Calculated properties

Formula & Symmetry & Case & Theory & Fractional four-phonon scattering rate Γ$_{4}$/Γ$_{tot}$ of heat-carrying phonons at 300 K from the Boltzmann transport equation (BTE) using an ML interatomic potential [%] & Mean free path above which phonons carry half of the heat at 300 K (Boltzmann transport, machine-learned potential) [nm] & κ$_{L}$ along a at 300 K (MLIP, BTE) [W m-1 K-1] & κ$_{ph}$,b (300 K, MLIP + BTE) [W m-1 K-1] & Lattice thermal conductivity κ$_{L}$ in the c direction at 300 K from the phonon BTE with a machine learning interatomic potential [W m-1 K-1] \\
\hline
Mg5Se3S2 & I4/m & temperature: 300 & Boltzmann equation in PET-MAD, on a structure that the potential relaxed and DFT didn't & 9.3 & 94.5 & 3.71 & 3.71 & 4.44 \\